{"compound": "Cu4RhNb", "space_group": "F-43m, #216", "method": "MACE-MPA-0 (machine-learned potential)", "cell volume V (Z = 4) [Å³]": 312.8}